Calculated properties

[LDA] AuGaS2 (R-3m): volume of the conventional unit cell (hexagonal axes, Z = 3) = 233.5 Å³
[LDA] vacancy-ordered double perovskite Cs2SnI6: cell volume (36 atoms) = 1442 Å³
[r2SCAN+rVV10] NiPd2Te6 (nickel palladium telluride) (P-31m, No. 162): cell volume (Z = 1) = 215.2 Å³, volume per atom = 23.91 Å³
[TM] Ruddlesden-Popper Sr2TiO4 (I4/mmm): conventional cell volume = 192.1 Å³, number of formula units Z = 2
[r²SCAN] Gd2ONF (P3m1, No. 156): unit cell volume (5 atoms) = 72.60 Å³, volume per atom = 14.52 Å³
[r2SCAN+SOC] TiNb4AlC2 (P-6m2): volume of the conventional unit cell (Z = 1) = 118.9 Å³, volume per atom = 14.87 Å³
[r²SCAN] Rb2RhAgH6 (rubidium rhodium silver hydride) (P-3m1, No. 164): unit cell volume = 163.9 Å³, number of formula units Z = 1
[r²SCAN] HfNiSi2 (hafnium nickel silicide) (P2_1/m, No. 11): unit cell volume = 114.0 Å³, number of atoms in the cell = 8, volume per atom = 14.25 Å³
[WC] HfSiO4 (I-4m2): conventional cell volume = 135.7 Å³, number of formula units Z = 2, volume per atom = 11.31 Å³
[optB88-vdW] Si2CO6 (C2, No. 5): unit cell volume = 182.7 Å³, number of formula units Z = 2
[LDA] rock salt NaCl (Fm-3m, No. 225): cell volume = 163.3 Å³, number of atoms in the cell = 8, volume per atom = 20.41 Å³
[GFN1-xTB (tight binding)] SnSiGe2 (R3m): cell volume V (hexagonal axes) = 304.0 Å³, number of atoms in the cell = 12